DFT results

AlGeSe in #186 was studied in r2SCAN+rVV10, where its volume of the unit cell (12 atoms) equals 290.2 Å³.

Rb2Hf2O5 in #123 was studied in GGA-PBE, where its volume of the unit cell (Z = 1) equals 151.0 Å³.